{"formula": "BaZnGe", "sg": "P6₃/mmc, #194", "case": "+2.4% biaxial strain parallel to (0001)", "xc": "DFT-LDA", "lowest Γ-point phonon frequency excluding acoustic modes (imaginary reported as negative) [1/cm]": 67.17}